Calculated properties

Li5SrMgBi2Sb (R3m) (temperature: 600, bands: hse06, carriers: electrons, doping: 19) was studied in strained cells' stresses (r2SCAN+rVV10), where its AMSET input longitudinal modulus equals 65 GPa.

Within strained cells' stresses (r2SCAN+rVV10), MgSn4Te5 (C2/m) (temperature: 600, bands: hse06, carriers: holes, doping: 19) is found to have an AMSET input longitudinal modulus of 84 GPa.